DFT results

PBEsol predicts that AgTlTe (P4/nmm) has a volume of the unit cell of 167.5 Å³, a number of formula units Z of 2 and a volume per atom of 27.91 Å³. r2SCAN predicts that CaMn2P2 (P-3m1) has a unit cell volume of 97.65 Å³ and a number of atoms in the cell of 5.